Calculated properties

Compound  Symmetry  Case  Method  Remark  Result  expt.
Cu(001)/BaF2(111) interface  -  -  r2SCAN+rVV10  this method failed a lab check: a work of adhesion's change between two substrates  work of separation 0.52 J/m²; work of adhesion (at most twice the metal's surface energy) 0.52 J/m²; contact angle 138 degrees  -
Ni2SbSe2  P63/mmc  -  r2SCAN+rVV10  -  shear modulus 26.7 GPa; Young's modulus 70.4 GPa; Poisson ratio 0.32; density 7.31 g/cm³; hydrostatic bulk modulus 54.2 GPa; universal anisotropy index 0.95  -
La3CoAl3Sn2  P-62m  -  r2SCAN  -  states at the Fermi level 0.41 per eV per atom  -
ω-Fe  P6/mmm  -  r2SCAN+SOC  -  density of states within about 0.2 eV of the Fermi level 0.669 states/eV per atom; largest spin moment on one atom 2.886 μB; largest orbital moment on one atom, in size 0.055 μB  Fe (γ (fcc), Fm-3m): ordered moment = 0.7 μB (for Fe, approximate, metastable γ-Fe at low temperature)
NiTaRb2Se4  Fddd  -  r2SCAN+rVV10  -  net moment 0.00 μB per atom  -
Co2DySi2  I4/mmm  -  r2SCAN  -  highest mode slope 5.6 cm-1/GPa; highest mode Gruneisen parameter 2.16; least Gruneisen parameter of modes from 50 cm-1 1.12; bulk modulus 159 GPa  -
Ga7NSb6  I-4m2  -  r2SCAN  -  energy of formation -0.06 eV per atom  -
ZnCdMg2Se4  Cm  -  EV93  -  mean electron mass 0.20 electron masses  -
NbTaCN  R-3m  -  AM05  doubtful: it includes the strain energy of another functional's geometry  energy of formation -1.00 eV per atom  -
Co23B6  Fm-3m  T/K = 300  r2SCAN  -  frequency below which heat is carried (50%) 72 cm-1; frequency below which heat is carried (90%) 172 cm-1  -
PdCoP  P4/nmm  -  r2SCAN  -  rms displacement along one axis at 298 K (Co) 0.064 Å; rms displacement along one axis at 298 K (Pd) 0.090 Å; rms displacement along one axis at 298 K (P) 0.067 Å  -
SnCa2O4  P42/ncm  -  r2SCAN  -  hole mass (in the ab plane) 3.7 m_e; hole mass (along c) 14 m_e  -
In5RuCe  P4/mmm  -  r2SCAN  -  mean Bader charge (Ce) 1.22 e; mean Bader charge (Ru) -0.90 e; mean Bader charge (In) -0.06 e  -
Sc4GeSe2  Cmcm  -  r2SCAN  -  mean Bader basin volume (Sc) 13.6 Å³; mean Bader basin volume (Ge) 35.5 Å³; mean Bader basin volume (Se) 29.4 Å³  -
Cu(111)/rhombohedral Al2O3(0001) stack, fit 2  -  -  r2SCAN+rVV10 with HSE06 band edges  this method failed a lab check: a barrier's change between two metals on one substrate  electron barrier 4.92 eV; hole barrier 3.28 eV  Cu on Al2O3 (amorphous): Schottky barrier for electrons = 3.6 eV (ALD film on (100) Si, not crystallized, internal photoemission)
ThCu2K2S4  C2/m  conduction electrons  HSE06+SOC  -  Seebeck coefficient at 900 K (doping 1e+18 per cm³) -652 μV/K; Seebeck coefficient at 900 K (doping 1e+19 per cm³) -453 μV/K; Seebeck coefficient at 900 K (doping 1e+20 per cm³) -256 μV/K; Seebeck coefficient at 900 K (doping 1e+21 per cm³) -74 μV/K  -